DFT results

Task: estimate the r²SCAN+rVV10 with HSE06 band edges result for a Ni substitutional on In in cubic In7AlAs8 (space group F-43m) (site 4a at 0 0 0).
Answer: number of unpaired electrons in the 0 charge state 3 and number of unpaired electrons in the -1 charge state 2

Task: estimate the r²SCAN with HSE06 band edges result for a native Se interstitial in olivine-type Mg2GeSe4 (remark: further charges may be stable).
Answer: number of unpaired electrons in the +2 charge state 0.00, number of unpaired electrons in the +1 charge state 1, number of unpaired electrons in the 0 charge state 0.00 and number of unpaired electrons in the -2 charge state 0.00

Q: What does r²SCAN+rVV10 with HSE06 band edges give for Li on Mg's site in MgCdTe2 (space group Pmn21) (remark: further charges may be stable)?
A: The number of unpaired electrons in the 0 charge state is 1 and the number of unpaired electrons in the -1 charge state is 0.00.

Task: estimate the r²SCAN with HSE06 band edges result for an O substitutional on P in orthorhombic IrPTe (space group Pbca).
Answer: number of unpaired electrons in the +1 charge state 0.00, number of unpaired electrons in the 0 charge state 1 and number of unpaired electrons in the -1 charge state 0.00

Task: estimate the r²SCAN with HSE06 band edges result for a Ti substitutional on Ta in monoclinic RbTaO3 (site 4h at 0 0.19 0.5).
Answer: number of unpaired electrons in the +2 charge state 1, number of unpaired electrons in the +1 charge state 0.00, number of unpaired electrons in the 0 charge state 1, number of unpaired electrons in the -1 charge state 0.00 and number of unpaired electrons in the -2 charge state 1

Q: What does r²SCAN with HSE06 band edges give for a Ge monovacancy in orthorhombic BeGeN2 (space group Pna21) (remark: further charges may be stable)?
A: The number of unpaired electrons in the +4 charge state is 0.00, the number of unpaired electrons in the +3 charge state is 1, the number of unpaired electrons in the +2 charge state is 0.00, the number of unpaired electrons in the +1 charge state is 1, the number of unpaired electrons in the -1 charge state is 3 and the number of unpaired electrons in the -2 charge state is 2.

Q: What does r²SCAN+rVV10 with HSE06 band edges give for P vacancy in Ba5P2O2 (space group Ima2) (remark: further charges may be stable)?
A: The number of unpaired electrons in the +2 charge state is 1, the number of unpaired electrons in the +1 charge state is 0.00 and the number of unpaired electrons in the 0 charge state is 1.

Task: estimate the r²SCAN with HSE06 band edges result for a Co substitutional on Ga in wurtzite GaN.
Answer: number of unpaired electrons in the +2 charge state 0.00, number of unpaired electrons in the 0 charge state 4 and number of unpaired electrons in the -1 charge state 3

Q: What does r²SCAN with HSE06 band edges give for a S substitutional on O in rutile SnO2 (space group P42/mnm) (remark: further charges may be stable)?
A: The number of unpaired electrons in the +4 charge state is 0.00, the number of unpaired electrons in the +3 charge state is 1, the number of unpaired electrons in the +1 charge state is 1 and the number of unpaired electrons in the 0 charge state is 0.00.

Task: estimate the r²SCAN with HSE06 band edges result for a Sn monovacancy in orthorhombic SrSnO3 (space group Cmcm).
Answer: number of unpaired electrons in the -4 charge state 0.00

Q: What does r²SCAN with HSE06 band edges give for antisite Ge on the Sc sublattice in tetragonal ScGeSbO6 (space group P42nm) (remark: further charges may be stable)?
A: The number of unpaired electrons in the +1 charge state is 0.00 and the number of unpaired electrons in the 0 charge state is 1.

Q: What does r²SCAN+rVV10 with HSE06 band edges give for a Se substitutional on Br in monoclinic Ta3SBr7 (space group Cm) (site 4b at 0.18 0.25 0.27)?
A: The number of unpaired electrons in the +1 charge state is 0.00, the number of unpaired electrons in the 0 charge state is 1 and the number of unpaired electrons in the -1 charge state is 0.00.